| Formula | Symmetry | Functional | Result |
|---|---|---|---|
| SiC | P-3m1 | r²SCAN | unit cell volume (Z = 4) 85.28 Å³ |
| D024 HfPt3 | P63/mmc | r²SCAN | unit cell volume 257.4 Å³; number of atoms in the cell 16 |